Computed values

Calculations on CrTaO4 (I41md) with Boltzmann equation in r2SCAN yield a share of the lattice thermal conductivity that is tunnelling between modes at 300 K by the Boltzmann equation in r2SCAN of 2.54 % and a mean width of the phonons, as a share of their frequency, in r2SCAN at 300 K of 1.2 %.

With Boltzmann equation in r2SCAN+rVV10, we obtain for RbBiO2 (C2/c) a share of the lattice thermal conductivity that is tunnelling between modes at 300 K by the Boltzmann equation in r2SCAN of 5.59 %, a ratio of the best direction's lattice thermal conductivity to the worst's at 300 K by the Boltzmann equation in r2SCAN of 2.87, a lattice thermal conductivity in its worst direction at 300 K by the Boltzmann equation in r2SCAN of 1.33 W/(m K), a mean width of the phonons, as a share of their frequency, at 300 K by the Boltzmann equation in r2SCAN of 3.97 % and a mean lattice thermal conductivity at 300 K by the Boltzmann equation in r2SCAN of 2.49 W/(m K).

Calculations on CuFeSe$_2$ (copper iron diselenide) (P$\bar{4}$2m, #111) with Boltzmann equation in r2SCAN yield a share of the lattice thermal conductivity that is tunnelling between modes at 300 K by the Boltzmann equation in r2SCAN of 1.00 % and a mean width of the phonons, as a share of their frequency, in r2SCAN at 300 K of 1.7 %.

With Boltzmann equation in r2SCAN+rVV10, we obtain for Y$_2$NpO$_6$ (Immm, #71) a share of the lattice thermal conductivity that is tunnelling between modes at 300 K by the Boltzmann equation in r2SCAN of 5.70 % and a mean width of the phonons, as a share of their frequency, at 300 K by the Boltzmann equation in r2SCAN of 2.31 %.

Calculations on Sc$_2$SeS$_2$ (Immm, #71) with Boltzmann equation in r2SCAN+rVV10 yield a share of the lattice thermal conductivity that is tunnelling between modes at 300 K by the Boltzmann equation in r2SCAN of 1.44 %, a ratio of the best direction's lattice thermal conductivity to the worst's at 300 K by the Boltzmann equation in r2SCAN of 1.80, a lattice thermal conductivity in its worst direction at 300 K by the Boltzmann equation in r2SCAN of 7.55 W/(m K), a mean width of the phonons, as a share of their frequency, at 300 K by the Boltzmann equation in r2SCAN of 1.35 % and a mean lattice thermal conductivity at 300 K by the Boltzmann equation in r2SCAN of 10.52 W/(m K).

With Boltzmann equation in r2SCAN+rVV10, we obtain for HfSe2 (P-3m1) a share of the lattice thermal conductivity that is tunnelling between modes at 300 K by the Boltzmann equation in r2SCAN of 0.85 %, a ratio of the best direction's lattice thermal conductivity to the worst's at 300 K by the Boltzmann equation in r2SCAN of 5.25, a lattice thermal conductivity in its worst direction at 300 K by the Boltzmann equation in r2SCAN of 2.16 W/(m K), a mean width of the phonons, as a share of their frequency, at 300 K by the Boltzmann equation in r2SCAN of 2.76 % and a mean lattice thermal conductivity in r2SCAN with dispersion forces at 300 K of 8.29 W/(m K).

Calculations on tetragonal bismuthyl iodide with Boltzmann equation in r2SCAN+rVV10 yield a share of the lattice thermal conductivity that is tunnelling between modes at 300 K by the Boltzmann equation in r2SCAN of 4.15 %, a ratio of the best direction's lattice thermal conductivity to the worst's at 300 K by the Boltzmann equation in r2SCAN of 6.54, a lattice thermal conductivity in its worst direction at 300 K by the Boltzmann equation in r2SCAN of 0.57 W/(m K), a mean width of the phonons, as a share of their frequency, at 300 K by the Boltzmann equation in r2SCAN of 4.14 % and a mean lattice thermal conductivity in r2SCAN with dispersion forces at 300 K of 2.67 W/(m K).

With Boltzmann equation in r2SCAN, we obtain for OsP$_4$ (osmium tetraphosphide) (C222$_1$, #20) a share of the lattice thermal conductivity that is tunnelling between modes at 300 K by the Boltzmann equation in r2SCAN of 0.28 %, a ratio of the best direction's lattice thermal conductivity to the worst's at 300 K by the Boltzmann equation in r2SCAN of 1.31, a lattice thermal conductivity in its worst direction at 300 K by the Boltzmann equation in r2SCAN of 23.27 W/(m K), a mean width of the phonons, as a share of their frequency, at 300 K by the Boltzmann equation in r2SCAN of 0.35 % and a mean lattice thermal conductivity in r2SCAN at 300 K of 26.5 W/(m K).

With Boltzmann equation in r2SCAN, we obtain for Ag2SiO3 (P212121) a share of the lattice thermal conductivity that is tunnelling between modes at 300 K by the Boltzmann equation in r2SCAN of 29.55 %, a ratio of the best direction's lattice thermal conductivity to the worst's at 300 K by the Boltzmann equation in r2SCAN of 1.85, a lattice thermal conductivity in its worst direction at 300 K by the Boltzmann equation in r2SCAN of 1.07 W/(m K), a mean width of the phonons, as a share of their frequency, in r2SCAN at 300 K of 4.4 % and a mean lattice thermal conductivity in r2SCAN at 300 K of 1.48 W/(m K).

Calculations on Hg$_2$Zn$_2$Te$_3$S (C2, #5) with Boltzmann equation in r2SCAN+rVV10 yield a share of the lattice thermal conductivity that is tunnelling between modes at 300 K by the Boltzmann equation in r2SCAN of 12.65 %, a ratio of the best direction's lattice thermal conductivity to the worst's at 300 K by the Boltzmann equation in r2SCAN of 1.33, a lattice thermal conductivity in its worst direction at 300 K by the Boltzmann equation in r2SCAN of 0.60 W/(m K), a mean width of the phonons, as a share of their frequency, at 300 K by the Boltzmann equation in r2SCAN of 4.85 % and a mean lattice thermal conductivity at 300 K by the Boltzmann equation in r2SCAN of 0.68 W/(m K).

Calculations on Hg$_2$ZnS$_3$ (Cmc2$_1$, #36) with Boltzmann equation in r2SCAN yield a share of the lattice thermal conductivity that is tunnelling between modes at 300 K by the Boltzmann equation in r2SCAN of 15.14 %, a ratio of the best direction's lattice thermal conductivity to the worst's at 300 K by the Boltzmann equation in r2SCAN of 1.60, a lattice thermal conductivity in its worst direction at 300 K by the Boltzmann equation in r2SCAN of 0.63 W/(m K), a mean width of the phonons, as a share of their frequency, at 300 K by the Boltzmann equation in r2SCAN of 4.73 % and a mean lattice thermal conductivity at 300 K by the Boltzmann equation in r2SCAN of 0.77 W/(m K).

Calculations on K$_3$MnO$_3$ (P2$_1$/c, #14) with Boltzmann equation in r2SCAN yield a share of the lattice thermal conductivity that is tunnelling between modes at 300 K by the Boltzmann equation in r2SCAN of 23.90 % and a mean width of the phonons, as a share of their frequency, in r2SCAN at 300 K of 3.9 %.